Simulation summary

Calculations on KMnBr3 [Pnma, orthorhombic] with r2SCAN+U+rVV10 yield a vibrational Helmholtz energy A_vib at 50 K of 19 meV per atom, a vibrational Helmholtz energy A_vib at 100 K of 12 meV per atom, a vibrational Helmholtz energy A_vib at 200 K of -16 meV per atom, a vibrational Helmholtz energy A_vib at 298 K of -56 meV per atom, a vibrational Helmholtz energy A_vib at 600 K of -222 meV per atom and a vibrational Helmholtz energy A_vib at 1000 K of -502 meV per atom.

Calculations on Hf2MnRh [P4/mmm, tetragonal] (+1.6% uniaxial deformation along [110], cell otherwise fixed) with r²SCAN yield a min. optical phonon freq. at Γ (imag. as negative) of 80.01 cm-1.

With GGA-PBEsol, we obtain for CaIn2O4 [Fd-3m] (-2.4% biaxial strain in the (001) plane) (remark: without LO-TO splitting) an ω_max(Γ) of 590 cm-1.

Calculations on EuAl2Te4 [P4/nbm, tetragonal] with r2SCAN+rVV10 yield a total magnetic moment per atom of 1.0 Bohr magnetons per atom.